Simulation summary

Calculations on Ba$_3$B$_2$ in Cmcm with DFT (r2SCAN) yield a unit cell volume of 800.2 Å³, a number of formula units Z of 4 and a volume per atom of 40.01 Å³.

With DFT (LDA), we obtain for Cs$_2$RbAgF$_4$ in Immm a unit cell volume of 331.3 Å³ and a number of formula units Z of 2.

Calculations on HfAl in P-6m2 with DFT-PBE yield a unit-cell volume of 39.38 Å³, a number of atoms in the cell of 2 and a volume per atom of 19.69 Å³.

Calculations on Hf$_4$ZrC$_5$ in I4/m with PET-OMat-S (machine-learned potential) yield a unit cell volume of 252.7 Å³, a number of formula units Z of 2 and a volume per atom of 12.63 Å³.

With DFT (r2SCAN), we obtain for Ir$_2$Rh$_7$ in P$\bar{3}$1m a volume of the unit cell (Z = 1) of 124.4 Å³.

With Stillinger-Weber (force field), we obtain for 15R-ZnS in R3m a unit cell volume (hexagonal axes, Z = 15) of 592.5 Å³.

Calculations on Li$_2$ReBr$_6$ in R$\bar{3}$ with BEEF-vdW (remark: not the ground state) yield a volume of the unit cell (hexagonal axes) of 759.0 Å³ and a number of formula units Z of 3.

With PET-OMAD-S (machine-learned potential), we obtain for Zn6SeSTe4 in C222 a unit cell volume (24 atoms) of 610.9 Å³.

With DFT-PBEsol, we obtain for Cu2CaGeSe4 in I-42m a volume of the unit cell (16 atoms) of 375.2 Å³ and a volume per atom of 23.45 Å³.

Calculations on Sc$_2$GaAlO$_6$ in R3 with MACE-MPA-0+D3(BJ) (machine-learned potential) yield a volume of the unit cell (hexagonal axes, 30 atoms) of 313.0 Å³.

Calculations on Ca$_3$B$_6$O$_{11}$(OH)$_2$ in P$\bar{1}$ with DFT (r2SCAN) yield a unit cell volume of 453.6 Å³ and a number of atoms in the cell of 48.

Calculations on ScGaAl$_2$O$_6$ in R3 with DFT-PBE yield a unit cell volume (hexagonal axes, Z = 3) of 296.1 Å³ and a volume per atom of 9.870 Å³.

Calculations on Ca$_5$MgO$_6$ in P$\bar{3}$m1 with DFT (r2SCAN) yield a volume of the unit cell of 155.8 Å³ and a number of formula units Z of 1.

With PBE+D3(BJ), we obtain for RbO$_3$Cl in R3m a volume of the unit cell (hexagonal axes) of 268.8 Å³ and a number of formula units Z of 3.

Calculations on MnInAsSe in R3m with DFT-PBEsol (remark: not the ground state) yield a unit cell volume (hexagonal axes) of 316.0 Å³ and a number of formula units Z of 3.

Calculations on As$_3$P in Cm with PBE+D3(BJ) yield a unit cell volume (Z = 2) of 165.9 Å³.

Calculations on indium antimonide-I with DFT-PBEsol yield a volume of the unit cell (Z = 4) of 277.3 Å³ and a volume per atom of 34.67 Å³.

With r2SCAN+D3(BJ), we obtain for Zr$_2$SnSSe$_5$ in Cm (remark: doubtful) a volume of the unit cell (Z = 2) of 462.4 Å³.

With SevenNet-l3i5 (machine-learned potential), we obtain for lithium niobate in R3m a volume of the conventional unit cell (hexagonal axes) of 194.7 Å³, a number of formula units Z of 3 and a volume per atom of 12.98 Å³.

With DFT (r2SCAN), we obtain for Hf$_2$GeSi$_3$ in Amm2 a conventional cell volume of 199.0 Å³ and a number of atoms in the cell of 12.

With PET-OMat-S (machine-learned potential), we obtain for Mg$_4$Hf$_3$ZrRh$_4$Ga$_4$ in P$\bar{4}$3m a cell volume of 273.9 Å³ and a number of atoms in the cell of 16.

With DFT (r2SCAN), we obtain for RbWF$_4$ in P4/mbm a unit-cell volume (Z = 2) of 207.5 Å³.

Calculations on Tl2CdZnF6 in Fm-3m with PET-MAD-S 1.6 (machine-learned potential) yield a unit cell volume of 616.0 Å³, a number of formula units Z of 4 and a volume per atom of 15.40 Å³.

Calculations on Ag$_{15}$CuBe$_8$Ge$_8$O$_{32}$ in C2 with hybrid DFT (HSE06) yield a conventional cell volume of 1509 Å³ and a number of atoms in the cell of 128.